Computed values

HSE06 predicts that Ba2PdNiSb2 (P-6m2) has a volume of the unit cell (6 atoms) of 175.1 Å³ and a volume per atom of 29.18 Å³.
PBEsol gives Ca2O2Cl3 (C2/m) a volume of the unit cell (Z = 2) of 303.4 Å³ and a volume per atom of 21.67 Å³.
PBEsol gives NbMo4 (Fmmm) (remark: doubtful: it relaxed to a cell whose proportions differ from the given one's by over 8%) a volume of the unit cell of 314.4 Å³ and a number of atoms in the cell of 20.
LDA predicts that zinc-blende aluminum phosphide has a volume of the unit cell (Z = 4) of 161.2 Å³ and a volume per atom of 20.15 Å³.
r2SCAN predicts that aluminum arsenate (I-4) has a volume of the unit cell of 195.7 Å³ and a number of formula units Z of 2.
r2SCAN gives YAlIn2N4 (P-42m) a volume of the unit cell (Z = 1) of 117.7 Å³.
r2SCAN predicts that lithium metavanadate (R-3) has a volume of the unit cell (hexagonal axes, Z = 6) of 289.1 Å³ and a volume per atom of 9.636 Å³.
PBE0 predicts that ordered Zn0.25Cd0.25Hg0.5Se0.25Te0.75 (Pmm2) has a volume of the unit cell of 255.5 Å³ and a number of atoms in the cell of 8.
r2SCAN+rVV10 gives Cu4MnCdSn2S8 (Amm2) a volume of the unit cell of 655.5 Å³ and a number of atoms in the cell of 32.
PET-OMAD-S (machine-learned potential) gives Y2Sc2AlN5 (C2/m) a volume of the unit cell of 238.0 Å³ and a number of formula units Z of 2.
HSE06 gives Cs2KLaF6 (Fm-3m) a volume of the unit cell (Z = 4) of 937.5 Å³.
PET-OMat-S (machine-learned potential) predicts that Rh2Sn (Pnma) has a volume of the unit cell of 194.1 Å³, a number of formula units Z of 4 and a volume per atom of 16.18 Å³.
HSE06 predicts that PtCuPSe2 (Cmc21) has a volume of the unit cell (Z = 4) of 368.6 Å³ and a volume per atom of 18.43 Å³.
r2SCAN+rVV10 gives AgIn5Te8 (F-43m) a volume of the unit cell of 1828 Å³ and a number of atoms in the cell of 56.
PET-OMat-S (machine-learned potential) predicts that CoPdBiAs (Pmm2) has a volume of the unit cell of 148.4 Å³, a number of formula units Z of 2 and a volume per atom of 18.55 Å³.
PET-MAD-S 1.6 (machine-learned potential) gives AuCuSn2 (P-3m1) a volume of the unit cell (4 atoms) of 82.86 Å³.